Computed values

DFT (r2SCAN) gives C49 HfGe₂ an Im ε_inter at ħω = 0.5 eV of 49, an Im ε_inter at ħω = 0.75 eV of 39, an Im ε_inter at ħω = 1 eV of 34, an Im ε_inter at ħω = 1.25 eV of 32, an Im ε_inter at ħω = 1.5 eV of 30 and an Im ε_inter at ħω = 2 eV of 27.

DFT (r2SCAN) gives ScIr₂Zn (P4/mmm) an Im ε_inter at ħω = 3 eV of 10 and an Im ε_inter at ħω = 5 eV of 13.

DFT (r2SCAN) gives SrZn₂GaAl (Imm2) an Im ε_inter at ħω = 3 eV of 15 and an Im ε_inter at ħω = 5 eV of 4.7.

DFT (r2SCAN) predicts that Sr₄NiGa₃ (Pmm2) has an Im ε_inter at ħω = 3 eV of 6.0 and an Im ε_inter at ħω = 5 eV of 4.0.

DFT (r2SCAN) gives Y₂ScPdGa₃Ge₂ (Amm2) an Im ε_inter at ħω = 3 eV of 18 and an Im ε_inter at ħω = 5 eV of 8.5.

DFT (r2SCAN) predicts that ordered Ba₀.₁₂₅Sr₀.₈₇₅NbO₃ (Pm-3m) has an Im ε_inter at ħω = 3 eV of 0.71 and an Im ε_inter at ħω = 5 eV of 1.4.

DFT (r2SCAN) predicts that ScMg2Cu9 (R-3m) has an Im ε_inter at ħω = 0.5 eV of 132, an Im ε_inter at ħω = 0.75 eV of 66, an Im ε_inter at ħω = 1 eV of 31, an Im ε_inter at ħω = 1.25 eV of 16, an Im ε_inter at ħω = 1.5 eV of 10 and an Im ε_inter at ħω = 2 eV of 11.

DFT (r2SCAN) gives Mg₂Pd₆BAs (P-1) an Im ε_inter at ħω = 0.5 eV of 51, an Im ε_inter at ħω = 0.75 eV of 41, an Im ε_inter at ħω = 1 eV of 32, an Im ε_inter at ħω = 1.25 eV of 25, an Im ε_inter at ħω = 1.5 eV of 23 and an Im ε_inter at ħω = 2 eV of 18.

DFT (r2SCAN) predicts that Ta₆MoIr (I4/mmm) has an Im ε_inter at ħω = 3 eV of 20 and an Im ε_inter at ħω = 5 eV of 13.

DFT (r2SCAN) gives CaCu₄Sn₂ (I4/mcm) an Im ε_inter at ħω = 0.5 eV of 24, an Im ε_inter at ħω = 0.75 eV of 25, an Im ε_inter at ħω = 1 eV of 19, an Im ε_inter at ħω = 1.25 eV of 18, an Im ε_inter at ħω = 1.5 eV of 14 and an Im ε_inter at ħω = 2 eV of 21.

DFT (r2SCAN) gives Hf3TaN (Pmn21) an Im ε_inter at ħω = 3 eV of 14 and an Im ε_inter at ħω = 5 eV of 7.3.

DFT (r2SCAN) predicts that Pd₅Pt₂Cu₅ (C2/m) has an Im ε_inter at ħω = 3 eV of 11 and an Im ε_inter at ħω = 5 eV of 5.6.

DFT (r2SCAN) gives NiCu₄Ga (C2/m) an Im ε_inter at ħω = 0.5 eV of 105, an Im ε_inter at ħω = 0.75 eV of 36, an Im ε_inter at ħω = 1 eV of 19, an Im ε_inter at ħω = 1.25 eV of 19, an Im ε_inter at ħω = 1.5 eV of 20 and an Im ε_inter at ħω = 2 eV of 16.

DFT (r2SCAN) gives ordered YRh₂Sn₀.₅Ge₁.₅ (P-4m2) an Im ε_inter at ħω = 3 eV of 9.8 and an Im ε_inter at ħω = 5 eV of 7.1.

DFT (r2SCAN) gives Mg₅Pd₁₀Si₁₆ (F-43m) an Im ε_inter at ħω = 3 eV of 18 and an Im ε_inter at ħω = 5 eV of 9.7.

DFT (r2SCAN) predicts that Pd₅Sb₂ (C2/m) has an Im ε_inter at ħω = 0.5 eV of 56, an Im ε_inter at ħω = 0.75 eV of 49, an Im ε_inter at ħω = 1 eV of 33, an Im ε_inter at ħω = 1.25 eV of 23, an Im ε_inter at ħω = 1.5 eV of 18 and an Im ε_inter at ħω = 2 eV of 15.

DFT (r2SCAN) predicts that Y₂RhPtSi₄ (Amm2) has an Im ε_inter at ħω = 0.5 eV of 42, an Im ε_inter at ħω = 0.75 eV of 38, an Im ε_inter at ħω = 1 eV of 25, an Im ε_inter at ħω = 1.25 eV of 19, an Im ε_inter at ħω = 1.5 eV of 17 and an Im ε_inter at ħω = 2 eV of 13.

DFT (r2SCAN) predicts that Lu7Ni2Te2 (Imm2) has an Im ε_inter at ħω = 3 eV of 10 and an Im ε_inter at ħω = 5 eV of 8.1.

r2SCAN+rVV10 gives Y5BiSb4 (Immm) an Im ε_inter at ħω = 0.5 eV of 2.8, an Im ε_inter at ħω = 0.75 eV of 0.60, an Im ε_inter at ħω = 1 eV of 8.1, an Im ε_inter at ħω = 1.25 eV of 15, an Im ε_inter at ħω = 1.5 eV of 14 and an Im ε_inter at ħω = 2 eV of 12.

DFT (r2SCAN) gives TaW₂Mo₃ (P4/mmm) an Im ε_inter at ħω = 0.5 eV of 21, an Im ε_inter at ħω = 0.75 eV of 20, an Im ε_inter at ħω = 1 eV of 29, an Im ε_inter at ħω = 1.25 eV of 36, an Im ε_inter at ħω = 1.5 eV of 35 and an Im ε_inter at ħω = 2 eV of 22.

DFT (r2SCAN) predicts that Pd₈AlSb₂ (C2/m) has an Im ε_inter at ħω = 0.5 eV of 92, an Im ε_inter at ħω = 0.75 eV of 50, an Im ε_inter at ħω = 1 eV of 27, an Im ε_inter at ħω = 1.25 eV of 25, an Im ε_inter at ħω = 1.5 eV of 20 and an Im ε_inter at ħω = 2 eV of 19.

DFT (r2SCAN) predicts that Y₃AgIn₂ (P-3m1) has an Im ε_inter at ħω = 3 eV of 13 and an Im ε_inter at ħω = 5 eV of 5.2.

DFT (r2SCAN) gives ordered Sr₀.₂₅Ca₀.₇₅Ge₀.₂₅Si₀.₇₅ (Pmm2) an Im ε_inter at ħω = 0.5 eV of 8.4, an Im ε_inter at ħω = 0.75 eV of 8.0, an Im ε_inter at ħω = 1 eV of 10, an Im ε_inter at ħω = 1.25 eV of 7.0, an Im ε_inter at ħω = 1.5 eV of 5.4 and an Im ε_inter at ħω = 2 eV of 8.1.

DFT (r2SCAN) gives Y5Sc4Ir4 (I4/m) an Im ε_inter at ħω = 0.5 eV of 68, an Im ε_inter at ħω = 0.75 eV of 44, an Im ε_inter at ħω = 1 eV of 28, an Im ε_inter at ħω = 1.25 eV of 24, an Im ε_inter at ħω = 1.5 eV of 22 and an Im ε_inter at ħω = 2 eV of 15.